DFT results

Calculations on the (021) facet of ZrPd₂Zn (Pmmn) with r²SCAN yield a surface energy σ of 1.70 J/m². Calculations on Sr₂AgZn₃ (Fmmm) with r²SCAN yield a per-atom electron population of the occupied Ag(4d) states of 9.9, a barycentre of the filled part of the Ag 4d band referenced to the Fermi energy of -5.06 eV, a per-atom electron population of the occupied Zn(3d) states of 10 and a barycentre of the filled part of the Zn 3d band referenced to the Fermi energy of -7.39 eV. Calculations on KTl₂UCl₈ (P2/m) with r2SCAN+rVV10 yield a per-atom electron population of the occupied U(5f) states of 2.7, an occupied U 5f band centre relative to the VBM of -1.70 eV, a per-atom electron population of the occupied Cl(3p) states of 5.3 and an occupied Cl 3p band centre relative to the VBM of -2.42 eV. With r²SCAN, we obtain for Sc3MgCo2 (P4/mmm) a local magnetic moment on Mg of 0.05 μ_B and a local magnetic moment on Co of 1.32 μ_B. With r²SCAN, we obtain for non-crystalline Si₆Ta₃₄Zr₆₀ (remark: a learned potential made the glass) a Kubo–Greenwood electrical resistivity at room temperature of 153 micro-ohm cm. With r2SCAN+SOC, we obtain for Sr₂VN₃ (Cmce) a magnitude of the valence-band spin splitting of 0.00 meV, a spin-splitting parameter α of the valence band of 0.00 eV Å, a CB spin splitting of 0.00 meV and a SOC-induced spin-splitting parameter α (conduction band) of 0.00 eV Å. With r²SCAN, we obtain for CaCeN₂ (R3̄m) a Pugh's ductility index (B/G) of 1.83, a longitudinal acoustic velocity of 6.44 km s⁻¹, a shear-wave speed cs of 3.62 km s⁻¹, a mean sound velocity vm of 4.03 km s⁻¹, a Debye temperature of 479 K and an amorphous limit of the lattice thermal conductivity of 1.2 W/(m·K). Calculations on Fe₂PtCoNi₄ (P4/mmm) with LDA yield an elastic stiffness c13 of 201.6 GPa, an elastic stiffness c33 of 356.3 GPa, an elastic stiffness c44 of 158.4 GPa, a largest local spin magnetic moment μ_spin of 2.772 μ_B, a magnetocrystalline anisotropy energy (positive for an easy axis) of -0.005 meV/atom and a Ku of -0.076 MJ/m³.